Simulation summary

r2SCAN+U+rVV10 gives CsSrTiI6 [P1] an E above hull of 61 meV atom⁻¹, a mass density of 4.56 g/cm³ and a formation energy E_f calculated with spin–orbit coupling (SOC) of -1.410 eV/atom.
DFT (r2SCAN) predicts that BaCa₂Ag₉ [#166] has a DOS(EF) of 0.35 per eV per atom.
hybrid DFT (HSE06) predicts that ZnMnO(PO₄) [#15] has a magnitude of the largest Mn magnetic moment within atomic spheres of 3.28 μ_B.
DFT (PBEsol) predicts that Li₇MgCu₄Ge₄ [#215] has a compression modulus of 69 GPa.
DFT (r2SCAN) predicts that pyrochlore Dy₂Ru₂O₇ has a shear modulus of 97.7 GPa, a Young's modulus E of 254 GPa, a Poisson's ratio of 0.30, a mass density of 8.15 g/cm³, a modulus of hydrostatic compression of 213 GPa and a universal anisotropy factor AU of 0.00.
DFT (r2SCAN) predicts that Zn3AsCl3 [Pm] has an atomic volume of 25.4 Å3/atom.
r2SCAN shifted to the HSE06 gap predicts that BaLu₂O₄ [#227] has an absorption threshold for vertical transitions at α = 10 μm⁻¹ of 6.06 eV, a direct-transition absorption coefficient α(589 nm) of 0.00 per μm and an ideal solar conversion efficiency of a 0.5 micron thick PV cell without phonon-assisted absorption of 0.0 %.
HSE06 + SOC predicts that holes in ScAlO₃ [#11] has a Seebeck coefficient α for a doping density of 1e+18/cm³ at 300 K of 749 uV/K, a Seebeck coefficient α for a doping density of 1e+19/cm³ at 300 K of 550 uV/K, a Seebeck coefficient α for a doping density of 1e+20/cm³ at 300 K of 354 uV/K and a Seebeck coefficient α for a doping density of 1e+21/cm³ at 300 K of 167 uV/K.
DFT (r2SCAN) predicts that MgPdAgSn [#216] (remark: metallic, and in good metals electrons carry most of the heat) has a Pugh's ductility index (B/G) of 3.69, a longitudinal wave speed cL of 4.03 km s⁻¹, a transverse sound velocity of 1.80 km s⁻¹, an average acoustic velocity of 2.03 km s⁻¹, a Debye temperature of 231 K and a κph,min of 0.62 W/(m·K).
r2SCAN+rVV10 with HSE06 band edges predicts that Ga₂AsP (112) [zincblende (110)] covered by KCl (110) has a valence band offset of the film with respect to the substrate of -2.97 eV and a conduction band offset of the film with respect to the substrate of 1.87 eV.
DFT (r2SCAN) predicts that La₁₂Co₆Ni [#204] has a La 5d electron count per atom (filled states) of 2.3, a normalized first moment of the occupied La 5d projected density of states about EF of -1.51 eV, a La 4f electron count per atom (filled states) of 0.2, a normalized first moment of the occupied La 4f projected density of states about EF of -1.16 eV, a Co 3d electron count per atom (filled states) of 7.9 and a normalized first moment of the occupied Co 3d projected density of states about EF of -1.73 eV.
DFT (r2SCAN) predicts that Zr₂NiSi [#11] (remark: metallic, and in good metals electrons carry most of the heat) has a carrier thermal conductivity at 300 K according to the Wiedemann–Franz law of 12 W/(m·K), a Pugh's ductility index (B/G) of 2.16, a longitudinal wave speed cL of 6.02 km s⁻¹, a transverse sound velocity of 3.22 km s⁻¹, an average acoustic velocity of 3.60 km s⁻¹, a Debye temperature of 413 K and a κph,min of 1.0 W/(m·K).